{"formula": "ThSc2CsAsTe3", "sg": "R3m, #160", "xc": "DFT-r2SCAN", "volume [Å³ per atom]": 31}
{"formula": "Ag on InAs(001)", "xc": "DFT-r2SCAN", "interface energy [J/m²]": 0.72}
{"formula": "Pd2NiNa2Se4", "sg": "Fmmm, #69", "xc": "PBE0", "energy of mixing from Na2Pd3Se4 and Na2Ni3Se4 in the Fmmm structure [meV/atom]": -0.975}
{"formula": "Sc2CoInC", "sg": "P4/mmm", "xc": "DFT-r2SCAN", "reflectance (450 nm) [%]": 46, "reflectance (550 nm) [%]": 51, "reflectance (633 nm) [%]": 50, "reflectance (650 nm) [%]": 50}
{"formula": "Ga3Au4", "sg": "I4/mmm, #139", "xc": "DFT-r2SCAN", "lowest optical phonon at the zone centre (negative if imaginary) [cm⁻¹]": 20.32}
{"formula": "Ni2PtCoSi5", "sg": "P3m1, #156", "xc": "r²SCAN+rVV10", "energy of formation [eV per atom]": -0.4}
{"formula": "PaTl2F7", "sg": "C2/c, #15", "xc": "DFT-r2SCAN", "volume [Å³ per atom]": 17}
{"formula": "AsS3F", "sg": "Pc, #7", "xc": "r²SCAN+D3(BJ)", "volume [Å³ per atom]": 23}